| Crystal | Space group | Method | Result |
|---|---|---|---|
| MgCu2Ga | P4/mmm, No. 123 | DFT-PBEsol | cell volume (Z = 1) 55.46 Å³ |
| Ta2AsP | Imm2, No. 44 | DFT-PBEsol | volume of the unit cell 129.8 Å³; number of formula units Z 2 |
| HfZrPt4Ni2 | I4/mmm | DFT (r2SCAN) | unit-cell volume 242.0 Å³; number of formula units Z 2 |
| Sr2Bi2O7 | C2/m, No. 12 | SevenNet-0 (machine-learned potential) | cell volume V 446.7 Å³; number of formula units Z 2 |
| ThI2F2 | I-42d, No. 122 | r²SCAN+rVV10 | unit cell volume 522.2 Å³; number of formula units Z 4; volume per atom 26.11 Å³ |
| beta-AgI | P63mc | PET-OMAD-S (machine-learned potential) | cell volume (Z = 2) 135.1 Å³ |
| CoPtNi2Si4 | Pm, No. 6 | DFT-PBE | volume of the unit cell 206.5 Å³; number of formula units Z 2 |
| anatase-type SnO2 | I41/amd | rigid-ion Morse (force field) | cell volume V (Z = 4) 158.7 Å³ |